First-principles data

According to r2SCAN meta-GGA, CuZn2AlSe4 (I-42m, tetragonal) has a modulus of rigidity of 30.8 GPa, a Young's modulus of 80.3 GPa, a Poisson's coefficient ν of 0.30, a density of 5.03 g/cm3, a bulk modulus B of 68.3 GPa and a universal anisotropy index A^U of 0.80.
At the r2SCAN meta-GGA level, Ag4Al7 (C2/m) shows a modulus of rigidity of 42.2 GPa, a Young's modulus of 111 GPa, a Poisson's coefficient ν of 0.31, a density of 5.74 g/cm3, a bulk modulus B of 99.8 GPa and a universal anisotropy index A^U of 0.13.
According to r2SCAN meta-GGA, ZrRe2 (P6_3/mmc, hexagonal) has a modulus of rigidity of 70.8 GPa, a Young's modulus of 195 GPa, a Poisson's coefficient ν of 0.38, a density of 14.8 g/cm3, a bulk modulus B of 267 GPa and a universal anisotropy index A^U of 0.20.
According to r2SCAN meta-GGA, Y2V2Si2C (C2/m, monoclinic) has a modulus of rigidity of 78.2 GPa, a Young's modulus of 193 GPa, a Poisson's coefficient ν of 0.24, a density of 4.86 g/cm3, a bulk modulus B of 121 GPa and a universal anisotropy index A^U of 0.38.
According to r2SCAN meta-GGA, Rh2VGa (I4/mmm, tetragonal) has a modulus of rigidity of 89.6 GPa, a Young's modulus of 238 GPa, a Poisson's coefficient ν of 0.33, a density of 9.99 g/cm3, a bulk modulus B of 228 GPa and a universal anisotropy index A^U of 0.76.
According to r2SCAN meta-GGA, MnCoGe4 (I4/m) has a modulus of rigidity of 60 GPa and a Young's modulus of 150 GPa.
According to r2SCAN meta-GGA, La3YIn (Cmcm, orthorhombic) has a modulus of rigidity of 20.2 GPa, a Young's modulus of 50.8 GPa, a Poisson's coefficient ν of 0.26, a density of 6.34 g/cm3, a bulk modulus B of 35.2 GPa and a universal anisotropy index A^U of 0.61.
According to r²SCAN+rVV10, Ag2HgGeTeSe3 (Cm, monoclinic) has a modulus of rigidity of 13 GPa and a Young's modulus of 34 GPa.
At the r²SCAN+rVV10 level, Ba6Sb3O (Cmc2_1, orthorhombic) shows a modulus of rigidity of 7.7 GPa, a Young's modulus of 20.9 GPa, a Poisson's coefficient ν of 0.36, a density of 4.58 g/cm3, a bulk modulus B of 24.7 GPa and a universal anisotropy index A^U of 0.90.
According to DFT-LDA, Mo5Cr11 (Pm, monoclinic) has a modulus of rigidity of 122 GPa and a Young's modulus of 322 GPa.
At the r2SCAN meta-GGA level, CrNi4Zn3 (P4/mmm, tetragonal) shows a modulus of rigidity of 73.2 GPa, a Young's modulus of 191 GPa, a Poisson's coefficient ν of 0.31, a density of 8.63 g/cm3, a bulk modulus B of 164 GPa and a universal anisotropy index A^U of 2.8.
According to r2SCAN meta-GGA, Co3GeN (Cmcm) has a modulus of rigidity of 80.9 GPa, a Young's modulus of 213 GPa, a Poisson's coefficient ν of 0.32, a density of 8.51 g/cm3, a bulk modulus B of 195 GPa and a universal anisotropy index A^U of 0.40.